Simulation summary

| compound | space group | method | remark | max. phonon frequency [cm⁻¹] |
|---|---|---|---|---|
| rhombohedral CuRu$_{3}$O$_{12}$ | R3c | DFT-r2SCAN | may be too low, without LO-TO splitting | 971 |